DFT results

Y3Hg2Ga (P4/mmm) | HSE12s | cell volume 149.2 Å³ | number of formula units Z 1
InGe (I-4m2) | LDA | cell volume (4 atoms) 86.41 Å³
CdSnP2 (R3m) | PET-OMAD-S (machine-learned potential) | cell volume (hexagonal axes, 12 atoms) 303.0 Å³ | volume per atom 25.25 Å³
Ir2AlSi (Fm-3m) | rev-vdW-DF2 | cell volume (Z = 4) 217.6 Å³ | volume per atom 13.60 Å³
LaCuGa5 (P4/mmm) | r2SCAN | cell volume 135.7 Å³ | number of formula units Z 1
Sc3AuGa2AlGe2 (Amm2) | r2SCAN+SOC | cell volume 322.2 Å³ | number of atoms in the cell 18
B2 ScCu (Pm-3m) | AM05 | cell volume (2 atoms) 33.22 Å³
Ca2ZnGa (Fm-3m) | r2SCAN | cell volume (Z = 4) 388.5 Å³
TiVCo2Si2 (Pmc21) | PBE | cell volume (Z = 2) 150.2 Å³
BiIn2SnTe4 (P2/m) | r2SCAN+rVV10 | cell volume (8 atoms) 252.2 Å³
CuPdNiGa (F-43m) | LDA | cell volume (Z = 4) 193.8 Å³
zircon-type lanthanum vanadate | PET-MAD-S 1.6+D3(BJ) (machine-learned potential) | cell volume 360.7 Å³ | number of formula units Z 4
InAl5P3Sb3 (P3m1) | MS1 | cell volume 309.0 Å³ | number of formula units Z 1 | volume per atom 25.75 Å³
HfNi6Zn (P-6m2) | SevenNet-l3i5 (machine-learned potential) | cell volume 96.97 Å³ | number of atoms in the cell 8
D03 Fe3Ga | PET-OMat-S (machine-learned potential) | cell volume 190.1 Å³ | number of atoms in the cell 16 | volume per atom 11.88 Å³
LiCaMgSiN3 (C2/m) | r2SCAN+rVV10 | cell volume 321.2 Å³ | number of atoms in the cell 28
LiYF4 (I41/a) | r2SCAN | cell volume 285.4 Å³ | number of atoms in the cell 24 | volume per atom 11.89 Å³
Y7Hg2Te2 (Imm2) | r2SCAN+rVV10 | cell volume 631.8 Å³ | number of atoms in the cell 22 | volume per atom 28.72 Å³
Ba2CuTeO6 (I4/mmm) | r2SCAN | cell volume 272.1 Å³ | number of atoms in the cell 20
Mg6SiSn (Amm2) | PBEsol | cell volume 337.4 Å³ | number of atoms in the cell 16
Cd2HgZnSe4 (Pmm2) | OFR2 | cell volume 214.5 Å³ | number of formula units Z 1
TaPd6Ni2 (C2/m) | PBEsol | cell volume (Z = 2) 249.9 Å³
Ta2CuPdAl2 (C2/m) | HSE06 | cell volume 179.6 Å³ | number of formula units Z 2
Mn5Sb2 (Ibam) | r2SCAN | cell volume 469.0 Å³ | number of formula units Z 4